r2SCAN+rVV10 gives MoNS (R-3m) a unit cell volume (hexagonal axes, 18 atoms) of 264.6 Å³.

r2SCAN meta-GGA gives Co$_{4}$Ge$_{10}$Yb$_{5}$ (P4/mbm, No. 127) a unit cell volume (Z = 2) of 665.8 Å³ and a volume per atom of 17.52 Å³.

r2SCAN meta-GGA gives B$_{5}$CLa (P4mm, No. 99) a unit cell volume of 68.39 Å³ and a number of atoms in the cell of 7.

rev-vdW-DF2 predicts that SiSe (silicon monoselenide) (F$\bar{4}$3m, No. 216) has a unit cell volume of 228.8 Å³, a number of formula units Z of 4 and a volume per atom of 28.60 Å³.

DFT-LDA predicts that CoNiGeSi (Pmc21) has a unit cell volume (Z = 2) of 95.98 Å³.

r2SCAN0 gives quartz-type germania a unit cell volume of 121.8 Å³, a number of formula units Z of 3 and a volume per atom of 13.53 Å³.

DFT (PBEsol) predicts that B$_{4}$C$_{4}$SrTi (P4/m, No. 83) has a unit cell volume of 97.06 Å³, a number of formula units Z of 1 and a volume per atom of 9.706 Å³.

MACE-MPA-0 (machine-learned potential) predicts that Ba3Sr4O7 (Immm) has a unit cell volume of 544.1 Å³ and a number of formula units Z of 2.

HSE06 hybrid DFT gives Mg$_{4}$SSe$_{2}$Te (R3m, No. 160) a unit cell volume (hexagonal axes) of 650.2 Å³, a number of formula units Z of 3 and a volume per atom of 27.09 Å³.

r2SCAN+D3(BJ) predicts that HfSe$_{2}$Te$_{2}$W (P$\bar{6}$m2, No. 187) has a unit cell volume of 148.8 Å³ and a number of formula units Z of 1.

rev-vdW-DF2 predicts that PtB (platinum monoboride) (R$\bar{3}$m, No. 166) has a unit cell volume (hexagonal axes) of 139.7 Å³ and a number of formula units Z of 6.

r2SCAN meta-GGA predicts that CaPdBN (P4/nmm) has a unit cell volume of 107.7 Å³, a number of formula units Z of 2 and a volume per atom of 13.46 Å³.

HSE06 hybrid DFT predicts that Cu$_{4}$LaO$_{8}$Rb (Pban, No. 50) has a unit cell volume of 417.2 Å³ and a number of formula units Z of 2.

MACE-MPA-0 (machine-learned potential) gives AgH$_{4}$InNa$_{2}$O$_{4}$ (I$\bar{4}$2m, No. 121) (remark: doubtful: it relaxed to a cell whose proportions differ from the given one's by over 8%) a unit cell volume of 323.2 Å³, a number of atoms in the cell of 24 and a volume per atom of 13.47 Å³.

AM05+U predicts that LaIr2 (Fd-3m) has a unit cell volume (Z = 8) of 443.4 Å³.

r2SCAN+rVV10 gives HgO$_{14}$P$_{2}$Sr$_{2}$Te$_{2}$Zn$_{2}$ (P2$_{1}$/c, No. 14) a unit cell volume (46 atoms) of 659.2 Å³.

rVV10 gives SSe$_{3}$SnZr (Cm, No. 8) a unit cell volume (12 atoms) of 313.3 Å³.

DFT-LDA gives Al$_{3}$As$_{6}$Ga$_{2}$In (Pmm2, No. 25) a unit cell volume (12 atoms) of 277.2 Å³.

HSE06+D3 gives CsWOF5 (Imm2) a unit cell volume (Z = 2) of 376.3 Å³.

PET-OMAD-S (machine-learned potential) predicts that Ag$_{2}$Sn$_{2}$Sr (I4/mmm, No. 139) has a unit cell volume (10 atoms) of 247.9 Å³.

SCAN gives Mg$_{2}$Si (magnesium silicide) (Fm$\bar{3}$m, No. 225) a unit cell volume of 251.8 Å³, a number of atoms in the cell of 12 and a volume per atom of 20.98 Å³.

DFT (PBEsol) predicts that Al$_{5}$As$_{3}$GaP$_{3}$ (P3m1, No. 156) has a unit cell volume of 258.9 Å³ and a number of atoms in the cell of 12.

DFT (PBE) gives TiGe2O6 (C2) a unit cell volume of 284.9 Å³ and a number of formula units Z of 2.

r2SCANh predicts that thortveitite-type magnesium pyroarsenate (C2/m, No. 12) has a unit cell volume of 257.8 Å³ and a number of atoms in the cell of 22.

PET-OMat-S (machine-learned potential) gives PdPt$_{5}$Si$_{3}$ (C2, No. 5) a unit cell volume (18 atoms) of 283.0 Å³.

SG4 gives MgSc2Sn (P4/mmm) a unit cell volume (4 atoms) of 86.75 Å³ and a volume per atom of 21.69 Å³.

DFT (PBEsol) predicts that La$_{4}$PTe$_{3}$ (C2/m, No. 12) has a unit cell volume (16 atoms) of 496.3 Å³.

r2SCAN meta-GGA predicts that CZr$_{3}$ (P3m1, No. 156) has a unit cell volume (20 atoms) of 378.8 Å³.

optB86b-vdW gives Ru (ruthenium) (R$\bar{3}$m, No. 166) a unit cell volume (hexagonal axes, 9 atoms) of 122.3 Å³ and a volume per atom of 13.59 Å³.

PET-OMAD-S (machine-learned potential) gives Al$_{3}$AsGa$_{2}$Sb$_{4}$ (Imm2, No. 44) a unit cell volume of 552.6 Å³ and a number of formula units Z of 2.

DFT (PBE) predicts that cubic calcium ruthenium trioxide has a unit cell volume (5 atoms) of 60.08 Å³.

MACE-MPA-0+D3(BJ) (machine-learned potential) predicts that Ga$_{4}$S$_{2}$SeTe (P3m1, No. 156) has a unit cell volume of 193.0 Å³, a number of atoms in the cell of 8 and a volume per atom of 24.13 Å³.